| Formula | Symmetry | Method | Remark | net magnetic moment per f.u. [μB] |
|---|---|---|---|---|
| tetragonal Fe₇Ir | I4/mmm, no. 139 | BEEF-vdW | - | 18.65 |
| tetragonal Hf₂Fe₂In | P4/mbm, no. 127 | DFT-PBEsol | - | 2.51 |
| rhombohedral CsIn(SeO₃)₂ | R3̄m, no. 166 | DFT-r2SCAN | - | 0.00 |
| Zr3MoS4Se2Te2 | P1 | PBEsol+SOC | another spin order may be lower | 1.69 |
| orthorhombic RuRhCo₆ | Pmm2, no. 25 | BEEF-vdW | another spin order may be lower | 9.32 |
| orthorhombic Ag₂CoCrF₇ | Imma, no. 74 | DFT-r2SCAN | another spin order may be lower | 6.01 |
| trirutile cobalt tantalate | - | r2SCAN+U | - | 0.00 |
| Ca2BeZn3P4 | P21/m | DFT-r2SCAN | - | 0.00 |
| monoclinic ZrTi₂N₄ | C2/m, no. 12 | DFT-r2SCAN | - | 0.00 |
| MgCd4S5 | I-4 | HSEsol | - | 0.00 |
| orthorhombic HfTi₂VO₈ | Immm, no. 71 | DFT-PBEsol | another spin order may be lower | 1.00 |
| CsHgGaSe3 | C2/c | DFT-r2SCAN | - | 0.00 |
| orthorhombic Be₂As₂O₇ | Imm2, no. 44 | r2SCAN+rVV10 | - | 0.00 |
| monoclinic VSbO₄ (vanadium antimonate) | C2/c, no. 15 | DFT-r2SCAN | - | 0.00 |
| rhombohedral Fe₃Al₁₃ | R3c, no. 161 | DFT-r2SCAN | - | 0.00 |
| O3-sodium chromite | - | DFT-r2SCAN | not the ground state | 3.0 |